First-principles data

CsRb2TlCl6 in R3 by PBEsol → lowest optical phonon at the zone centre (negative if imaginary) 39.79 cm⁻¹, mean electronic relative permittivity 2.719, long-wavelength refractive index (mean over directions) 1.649, birefringence (extraordinary less ordinary index) -0.008